Calculations on rhombohedral Sb (space group R-3m) (at 1.5 GPa) with DFT-PBE (remark: doubtful) yield a DOS within ~0.2 eV of E<sub>F</sub> of 0.075 states/eV per atom.
Calculations on AuGa2 (space group Fm-3m) (-1.2% uniaxial strain along [001]) with WC yield a DOS within ~0.2 eV of E<sub>F</sub> of 0.308 states/eV per atom, a Fermi velocity averaged over the Fermi surface of 11.31 10⁵ m/s, a strain energy of 0.311 meV per atom and a σ (uniaxial, tension positive) of -0.477 GPa.